First-principles data

| formula | symmetry | functional | remark | result |
|---|---|---|---|---|
| SnWO4 (tin tungstate) | #5 | DFT-r2SCAN | - | cell volume V (12 atoms) 188.3 Å³ |
| O2PbTh2 | #139 | DFT-r2SCAN | - | cell volume V 211.1 Å³; number of atoms in the cell 10 |
| ordered VSnS2.5Se1.5 | #6 | rev-vdW-DF2 | - | cell volume V 257.2 Å³; number of atoms in the cell 12; volume per atom 21.43 Å³ |
| Ni2V2O7 (nickel pyrovanadate) | #12 | DFT-r2SCAN | - | cell volume V 256.4 Å³; number of formula units Z 2; volume per atom 11.65 Å³ |
| 3C-silicon carbide | #216 | DFT-PBEsol | - | cell volume V (8 atoms) 82.83 Å³; volume per atom 10.35 Å³ |
| As3BGa2 | #44 | DFT-PBE | - | cell volume V 241.0 Å³; number of formula units Z 2 |
| MgCr2O4 | Cmcm | SCAN | - | cell volume V (Z = 4) 259.3 Å³ |
| HPRuSr | #129 | r2SCAN+rVV10 | - | cell volume V 135.9 Å³; number of atoms in the cell 8; volume per atom 16.99 Å³ |
| HfSiO4 (hafnium silicate) | #109 | PET-OMAD-S (machine-learned potential) | - | cell volume V 242.8 Å³; number of formula units Z 4 |
| CLi | #71 | DFT-PBEsol | - | cell volume V (8 atoms) 91.16 Å³; volume per atom 11.39 Å³ |
| CoIr2Ru2 | #160 | MACE-MPA-0 (machine-learned potential) | - | cell volume V (hexagonal axes, 15 atoms) 205.1 Å³ |
| CFKO3Zn | #188 | r2SCAN+rVV10 | - | cell volume V (Z = 2) 178.2 Å³; volume per atom 12.73 Å³ |
| As24NiSb7Te48 | #1 | r2SCAN+rVV10 | - | cell volume V 2468 Å³; number of atoms in the cell 80 |
| Al4CuRu | #97 | DFT-PBE | - | cell volume V (12 atoms) 185.4 Å³ |
| TiS3 (titanium trisulfide) | #11 | r2SCAN+D3(BJ) | - | cell volume V 147.3 Å³; number of formula units Z 2; volume per atom 18.41 Å³ |
| B2GaP3 | #156 | PET-OMAD-S (machine-learned potential) | - | cell volume V 84.47 Å³; number of atoms in the cell 6 |
| O4SiSn | #30 | rigid-ion Morse (force field) | - | cell volume V 126.3 Å³; number of formula units Z 2; volume per atom 10.52 Å³ |
| EuCo2Al9 | P6/mmm | DFT-PBE | - | cell volume V 208.4 Å³; number of atoms in the cell 12 |
| Ag2GaInS6Zn2 | #1 | DFT-PBEsol | doubtful: it relaxed to a cell whose proportions differ from the given one's by over 8% | cell volume V 256.2 Å³; number of formula units Z 1 |
| ordered Al0.25Ga0.75N | #215 | SevenNet-l3i5+D3(BJ) (machine-learned potential) | - | cell volume V 89.80 Å³; number of atoms in the cell 8; volume per atom 11.23 Å³ |
| NbSbSi | #129 | DFT-PBEsol | - | cell volume V 107.3 Å³; number of formula units Z 2; volume per atom 17.88 Å³ |
| Pb4Se3SnTe2 | #107 | GFN1-xTB (tight binding) | - | cell volume V (Z = 2) 538.6 Å³ |
| MgPb2S5Sn2 | #160 | DFT-r2SCAN | - | cell volume V (hexagonal axes) 721.7 Å³; number of formula units Z 3 |
| Cs2O | I4/m | r2SCAN+rVV10 | - | cell volume V 897.1 Å³; number of formula units Z 8 |